Simulation summary

formula, symmetry, system, theory, result
Sc-Mg-Al compound Sc₆MgAl, P4/mmm, -, r2SCAN, magnetic moment 0.44 Bohr magnetons per atom
D0a MoNi₃, -, point defect Vac_{Ni} (q = 0), r2SCAN, M_tot(with vacancy) − M_tot(pristine) 0.00 Bohr magnetons
Y-Hf-Zn compound Y₂HfZn₆, P6/mmm, -, r2SCAN, elastic modulus c11 184 GPa; elastic modulus c12 44.2 GPa; elastic modulus c13 57.9 GPa; elastic modulus c33 113 GPa; elastic modulus c44 55.4 GPa
CaC2As2, Pm, -, r2SCAN, ΔE_f -0.48 eV per atom
As₂C₂TiV₃, P3m1, -, r2SCAN, reflection dip wavelength λ_dip 420 nm; reflectivity at the dip 39 %
Ca-La-Pt compound CaLa₃Pt₃, R3̄, -, r2SCAN, magnitude of the La quadrupole coupling constant 15.5 MHz
indium aluminum sulfide InAlS₃, Cmc2₁, -, r2SCAN+rVV10, per-atom electron population of the occupied In(5s) states 0.9; VBM-referenced center of mass of the occupied In 5s partial DOS -5.77 eV; per-atom electron population of the occupied In(5p) states 1.5; per-atom electron population of the occupied Al(3p) states 1.6; per-atom electron population of the occupied S(3p) states 4.7; VBM-referenced center of mass of the occupied S 3p partial DOS -2.01 eV
scandium tin arsenide Sc₆Sn₂As, P6̄2m, -, r2SCAN, shortest Sc–As bond length 2.75 Å; shortest Sc–Sn bond length 2.94 Å